We ran HSE06 on Ge₆SeS₅ [Cm, #8] (remark: doubtful: it includes the strain energy of another functional's geometry) and found that its energy relative to the composition-weighted average of GeSe and GeS in their R-3m forms is 0.612 meV/atom.